Ag4Al5 (P-1, no. 2) by EAM (force field) → lowest optical phonon at the zone centre (negative if imaginary) 64.63 cm⁻¹
CoNi3 (R-3m, no. 166), (0001) plane strained biaxially by +1.6% by DFT (PBEsol) → lowest optical phonon at the zone centre (negative if imaginary) 112.3 cm⁻¹
Ti3MoRu2 (P4/mmm), on the lattice of Zr3MoRu2 by PET-OMat-S (machine-learned potential) → lowest optical phonon at the zone centre (negative if imaginary) 62.67 cm⁻¹
Cs2LiAlCl6 (Fm-3m, no. 225), P = 1 GPa by DFT (PBEsol) → lowest optical phonon at the zone centre (negative if imaginary) 62.37 cm⁻¹, mean electronic relative permittivity 3.210, long-wavelength refractive index (mean over directions) 1.792, birefringence (extraordinary less ordinary index) 0.000
K2AcLuSe4 (P2/m, no. 10) by r2SCAN meta-GGA → lowest optical phonon at the zone centre (negative if imaginary) 54.74 cm⁻¹, mean electronic relative permittivity 4.765, long-wavelength refractive index (mean over directions) 2.183
orthorhombic BaSi2 (Pnma), -2% uniaxial strain along [010] by DFT (PBEsol) → lowest optical phonon at the zone centre (negative if imaginary) 54.66 cm⁻¹
YSc2AlN4 (R-3m, no. 166) by r²SCAN+D3(BJ)-ATM → lowest optical phonon at the zone centre (negative if imaginary) 138.7 cm⁻¹, mean electronic relative permittivity 8.685, long-wavelength refractive index (mean over directions) 2.947
Ti3Ir2Pt (P4/mmm, no. 123) by HSE06 hybrid DFT → lowest optical phonon at the zone centre (negative if imaginary) 60.69 cm⁻¹